- zinc-blende CuCl (F-43m): r2SCAN optical dielectric constant calculated with r2SCAN 4.50 [experiment: electronic permittivity 3.57 (square of refractive index)]
- Rb2Ag2SeS (Amm2): r2SCAN optical dielectric constant calculated with r2SCAN 4.26
- LiYS2 (R-3m, #166): r2SCAN optical dielectric constant calculated with r2SCAN 5.36
- Ra2LuNbO6 (Fm-3m, #225): r2SCAN optical dielectric constant calculated with r2SCAN 4.58